When Ga2Te3 (I41md) is calculated with r2SCAN+rVV10, the density-of-states mass of conduction electrons is 0.97 m_e, the effective density of states in the conduction band at 300 K is 2.4e+19 cm⁻³, the spacing of the two lowest CBs is 0.85 eV, the hole effective mass m_p* is 0.62 m_e, the hole DOS effective mass is 1.2 m_e and the valence band effective density of states N_v at 300 K is 3.2e+19 cm⁻³. When Ga2Te3 (α, cubic, F-43m) is measured, the hole mass is 0.23 m_e.
We ran r2SCAN+rVV10 on trigonal TlLaI (P-3m1, #164) and found that its density-of-states mass of conduction electrons is 2.3 m_e, its effective density of states in the conduction band at 300 K is 8.9e+19 cm⁻³, its spacing of the two lowest CBs is 0.69 eV, its hole effective mass m_p* is 0.61 m_e, its hole DOS effective mass is 0.57 m_e and its valence band effective density of states N_v at 300 K is 1.1e+19 cm⁻³.
We ran r2SCAN meta-GGA on KTeOF3 (P42/n) and found that its density-of-states mass of conduction electrons is 1.3 m_e, its effective density of states in the conduction band at 300 K is 3.6e+19 cm⁻³, its spacing of the two lowest CBs is 0.42 eV, its hole effective mass m_p* is 5.5 m_e, its hole DOS effective mass is 12 m_e and its valence band effective density of states N_v at 300 K is 1e+21 cm⁻³.
When triclinic Ca2AgF6 (P-1, #2) is calculated with r2SCAN meta-GGA, the density-of-states mass of conduction electrons is 7.5 m_e, the effective density of states in the conduction band at 300 K is 5.2e+20 cm⁻³, the energy distance to the next-lowest conduction band with the same spin orientation is 4.23 eV, the energy separation to the opposite-spin conduction band minimum is 4.19 eV, the hole effective mass m_p* is 4.7 m_e and the hole DOS effective mass is 3.2 m_e.
When monoclinic MoP2O7 (P2_1/c, #14) is calculated with r2SCAN+U, the density-of-states mass of conduction electrons is 8.3 m_e, the effective density of states in the conduction band at 300 K is 6e+20 cm⁻³, the energy distance to the next-lowest conduction band with the same spin orientation is 0.00 eV, the energy separation to the opposite-spin conduction band minimum is 1.16 eV, the hole effective mass m_p* is 10 m_e and the hole DOS effective mass is 7.5 m_e.
When monoclinic RbBiCuCl6 (C2, #5) is calculated with r2SCAN+rVV10, the density-of-states mass of conduction electrons is 3.9 m_e, the effective density of states in the conduction band at 300 K is 1.9e+20 cm⁻³, the energy distance to the next-lowest conduction band with the same spin orientation is 2.98 eV, the energy separation to the opposite-spin conduction band minimum is 3.01 eV, the hole effective mass m_p* is 9.6 m_e and the hole DOS effective mass is 7.0 m_e.
We ran r2SCAN meta-GGA on orthorhombic K3Ag2O4 (Cmcm, #63) and found that its density-of-states mass of conduction electrons is 6.7 m_e, its effective density of states in the conduction band at 300 K is 4.3e+20 cm⁻³, its energy distance to the next-lowest conduction band with the same spin orientation is 0.00 eV, its hole effective mass m_p* is 9.1 m_e, its hole DOS effective mass is 16 m_e and its valence band effective density of states N_v at 300 K is 1.6e+21 cm⁻³.
When Gd3(BO3)S3 (P-1) is calculated with r2SCAN meta-GGA, the density-of-states mass of conduction electrons is 1.3 m_e, the effective density of states in the conduction band at 300 K is 3.7e+19 cm⁻³, the energy distance to the next-lowest conduction band with the same spin orientation is 0.55 eV, the hole effective mass m_p* is 1.1 m_e, the hole DOS effective mass is 1.1 m_e and the valence band effective density of states N_v at 300 K is 3.1e+19 cm⁻³.
We ran r2SCAN meta-GGA on Cs3AlH6 (Fm-3m) and found that its density-of-states mass of conduction electrons is 0.99 m_e, its effective density of states in the conduction band at 300 K is 2.5e+19 cm⁻³, its spacing of the two lowest CBs is 1.18 eV, its hole effective mass m_p* is 1.3 m_e, its hole DOS effective mass is 9.6 m_e and its valence band effective density of states N_v at 300 K is 7.5e+20 cm⁻³.
We ran r2SCAN meta-GGA on trigonal DyTmO2(CN2) (P3m1, #156) and found that its density-of-states mass of conduction electrons is 0.73 m_e, its effective density of states in the conduction band at 300 K is 1.6e+19 cm⁻³, its spacing of the two lowest CBs is 1.20 eV, its hole effective mass m_p* is 2.9 m_e, its hole DOS effective mass is 7.9 m_e and its valence band effective density of states N_v at 300 K is 5.6e+20 cm⁻³.
We ran r2SCAN+rVV10 on Fr3Rb2Br5 (C2/m) and found that its density-of-states mass of conduction electrons is 0.35 m_e, its effective density of states in the conduction band at 300 K is 5.2e+18 cm⁻³, its spacing of the two lowest CBs is 1.37 eV, its hole effective mass m_p* is 7.2 m_e, its hole DOS effective mass is 17 m_e and its valence band effective density of states N_v at 300 K is 1.8e+21 cm⁻³.
When ZnNiFe4O8 (R3m) is calculated with r2SCAN+U, the density-of-states mass of conduction electrons is 1.4 m_e, the effective density of states in the conduction band at 300 K is 4.3e+19 cm⁻³, the energy distance to the next-lowest conduction band with the same spin orientation is 0.00 eV, the energy separation to the opposite-spin conduction band minimum is 1.44 eV, the hole effective mass m_p* is 3.8 m_e and the hole DOS effective mass is 8.6 m_e.
When monoclinic RbGaHfSe3 (P2_1/m, #11) is calculated with r2SCAN+rVV10, the density-of-states mass of conduction electrons is 1.4 m_e, the effective density of states in the conduction band at 300 K is 4e+19 cm⁻³, the spacing of the two lowest CBs is 0.34 eV, the hole effective mass m_p* is 1.2 m_e, the hole DOS effective mass is 2.2 m_e and the valence band effective density of states N_v at 300 K is 7.9e+19 cm⁻³.
When trigonal Ca5Nb4O15 (P-3m1, #164) is calculated with r2SCAN meta-GGA, the density-of-states mass of conduction electrons is 1.8 m_e, the effective density of states in the conduction band at 300 K is 6.3e+19 cm⁻³, the spacing of the two lowest CBs is 0.00 eV, the hole effective mass m_p* is 3.3 m_e, the hole DOS effective mass is 2.9 m_e and the valence band effective density of states N_v at 300 K is 1.2e+20 cm⁻³.
We ran r2SCAN+rVV10 on tetragonal Ca2ZnO2Br2 (I4/mmm, #139) and found that its density-of-states mass of conduction electrons is 0.90 m_e, its effective density of states in the conduction band at 300 K is 2.1e+19 cm⁻³, its spacing of the two lowest CBs is 0.62 eV, its hole effective mass m_p* is 0.72 m_e, its hole DOS effective mass is 1.8 m_e and its valence band effective density of states N_v at 300 K is 6.2e+19 cm⁻³.
When monoclinic CaLa2RhO6 (P2_1/c, #14) is calculated with r2SCAN meta-GGA, the density-of-states mass of conduction electrons is 11 m_e, the effective density of states in the conduction band at 300 K is 9.2e+20 cm⁻³, the energy distance to the next-lowest conduction band with the same spin orientation is 0.00 eV, the energy separation to the opposite-spin conduction band minimum is 2.07 eV, the hole effective mass m_p* is 2.5 m_e and the hole DOS effective mass is 1.7 m_e.
We ran r2SCAN+rVV10 on monoclinic C7H12N4O3S (P2_1, #4) and found that its density-of-states mass of conduction electrons is 2.9 m_e, its effective density of states in the conduction band at 300 K is 1.2e+20 cm⁻³, its spacing of the two lowest CBs is 0.34 eV, its hole effective mass m_p* is 10 m_e, its hole DOS effective mass is 6.5 m_e and its valence band effective density of states N_v at 300 K is 4.1e+20 cm⁻³.
When trigonal RbYZnCl6 (P-31c, #163) is calculated with r2SCAN+rVV10, the density-of-states mass of conduction electrons is 2.4 m_e, the effective density of states in the conduction band at 300 K is 9.4e+19 cm⁻³, the spacing of the two lowest CBs is 0.00 eV, the hole effective mass m_p* is 9.4 m_e, the hole DOS effective mass is 13 m_e and the valence band effective density of states N_v at 300 K is 1.1e+21 cm⁻³.
We ran r2SCAN meta-GGA on trigonal ordered Cs1.5Na0.5OsO4 (P-3m1, #164) and found that its density-of-states mass of conduction electrons is 6.6 m_e, its effective density of states in the conduction band at 300 K is 4.2e+20 cm⁻³, its energy distance to the next-lowest conduction band with the same spin orientation is 0.01 eV, its hole effective mass m_p* is 18 m_e, its hole DOS effective mass is 15 m_e and its valence band effective density of states N_v at 300 K is 1.4e+21 cm⁻³.
When rhombohedral Sr2BN2Br (R-3m, #166) is calculated with r2SCAN meta-GGA, the density-of-states mass of conduction electrons is 0.40 m_e, the effective density of states in the conduction band at 300 K is 6.3e+18 cm⁻³, the spacing of the two lowest CBs is 1.54 eV, the hole effective mass m_p* is 6.2 m_e, the hole DOS effective mass is 13 m_e and the valence band effective density of states N_v at 300 K is 1.1e+21 cm⁻³.
We ran r2SCAN+rVV10 on trigonal RbPuSnCl6 (P312, #149) and found that its density-of-states mass of conduction electrons is 24 m_e, its effective density of states in the conduction band at 300 K is 2.9e+21 cm⁻³, its energy distance to the next-lowest conduction band with the same spin orientation is 0.00 eV, its energy separation to the opposite-spin conduction band minimum is 1.64 eV, its hole DOS effective mass is 23 m_e and its valence band effective density of states N_v at 300 K is 2.7e+21 cm⁻³.
We ran r2SCAN meta-GGA on orthorhombic Cs2BeGeO4 (Fddd, #70) and found that its density-of-states mass of conduction electrons is 0.43 m_e, its effective density of states in the conduction band at 300 K is 7e+18 cm⁻³, its spacing of the two lowest CBs is 0.88 eV, its hole effective mass m_p* is 5.9 m_e, its hole DOS effective mass is 9.6 m_e and its valence band effective density of states N_v at 300 K is 7.5e+20 cm⁻³.
We ran r2SCAN meta-GGA on monoclinic K3TmSc2O6 (C2/m, #12) and found that its density-of-states mass of conduction electrons is 1.6 m_e, its effective density of states in the conduction band at 300 K is 4.9e+19 cm⁻³, its spacing of the two lowest CBs is 0.65 eV, its hole effective mass m_p* is 1.8 m_e, its hole DOS effective mass is 3.6 m_e and its valence band effective density of states N_v at 300 K is 1.7e+20 cm⁻³.
We ran r2SCAN meta-GGA on cubic magnesium arsenide (Ia-3, #206) and found that its density-of-states mass of conduction electrons is 0.51 m_e, its effective density of states in the conduction band at 300 K is 9.2e+18 cm⁻³, its spacing of the two lowest CBs is 0.00 eV, its hole effective mass m_p* is 1.1 m_e, its hole DOS effective mass is 3.8 m_e and its valence band effective density of states N_v at 300 K is 1.8e+20 cm⁻³.